First-principles data

When Cs3KCa2F9 (space group No. 164) is calculated with r²SCAN, the net magnetic moment μ is 0.07 Bohr magnetons per atom.

We ran GGA-PBEsol on HfTi2N2 (space group No. 71) and found that its net magnetic moment μ is 0.00 Bohr magnetons per atom.

We ran r²SCAN on UGaGe2 (space group No. 123) and found that its net magnetic moment μ is 0.00 Bohr magnetons per atom.

We ran r²SCAN on Ra3GaN3 (space group No. 62) and found that its net magnetic moment μ is 0.00 Bohr magnetons per atom.

When LaBiO2Se (space group P4/mmm) is calculated with r²SCAN, the net magnetic moment μ is 0.00 Bohr magnetons per atom.

When Cs9Sc20S32 (space group No. 164) is calculated with r2SCAN+rVV10, the net magnetic moment μ is 0.00 Bohr magnetons per atom.

We ran r2SCAN+rVV10 on Mg5Bi2Te2 (space group No. 164) and found that its net magnetic moment μ is 0.00 Bohr magnetons per atom.

We ran r2SCAN+U on MnCrNbO6 (space group P42nm) and found that its net magnetic moment μ is 0.00 Bohr magnetons per atom.

We ran r²SCAN on Ir2PtGe7 (space group I4/mmm) and found that its net magnetic moment μ is 0.00 Bohr magnetons per atom.

We ran r²SCAN on Sr5Mg4In4 (space group I4/m) and found that its net magnetic moment μ is 0.00 Bohr magnetons per atom.

When Nb2MoCo (space group No. 123) is calculated with r²SCAN, the net magnetic moment μ is 0.34 Bohr magnetons per atom.

We ran r²SCAN on Ce2RhSi3 (space group No. 191) and found that its net magnetic moment μ is 0.29 Bohr magnetons per atom.

When ZnSn3O4 (space group Fm-3m) is calculated with HSE, the net magnetic moment μ is 0.00 Bohr magnetons per atom.

When ZnCr2TiO6 (space group No. 146) is calculated with r2SCAN+U, the net magnetic moment μ is 0.60 Bohr magnetons per atom.

We ran r²SCAN on PrAu2Al2 (space group P4/nmm) (remark: 4f moments left out) and found that its net magnetic moment μ is 0.00 Bohr magnetons per atom.

We ran r²SCAN on LiSrAsO4 (space group P31c) and found that its net magnetic moment μ is 0.00 Bohr magnetons per atom.

We ran r²SCAN on Ag2MgGeS4 (space group No. 121) and found that its net magnetic moment μ is 0.00 Bohr magnetons per atom.

When CsCuTcBr6 (space group No. 149) is calculated with r2SCAN+rVV10, the net magnetic moment μ is 0.00 Bohr magnetons per atom.

When CrAl4 (space group No. 229) is calculated with r²SCAN, the net magnetic moment μ is 0.00 Bohr magnetons per atom.

When PtMoO5 (space group No. 2) is calculated with r2SCAN+rVV10, the net magnetic moment μ is 0.00 Bohr magnetons per atom.

We ran r²SCAN on CaCo2GeP (space group I4mm) and found that its net magnetic moment μ is 0.00 Bohr magnetons per atom.

When Ga3Se (space group No. 166) is calculated with r2SCAN+rVV10, the net magnetic moment μ is 0.00 Bohr magnetons per atom.

We ran r2SCAN+rVV10 on Sn2NiF6 (space group No. 147) (spins alternating (10-10) planes) and found that its net magnetic moment μ is 0.00 Bohr magnetons per atom.

When Ba2BiNbO6 (space group No. 148) is calculated with HSE06+D3, the net magnetic moment μ is 0.00 Bohr magnetons per atom.